First-principles data

[r2SCAN+U] spinel Ni2CoO4 (Fd-3m, cubic): theoretical band gap = 0.0 eV
[evGW0@r2SCAN] Li2CdI4 (C2/m, monoclinic): theoretical band gap = 4.2 eV